Calculations on Zr5Al [Cmmm] with r2SCAN yield an energy of formation of -0.2 eV/atom.

With PET-MAD-S 1.6 (machine-learned potential), we obtain for Pd9Al2In [Immm] an energy of formation of -0.6 eV/atom.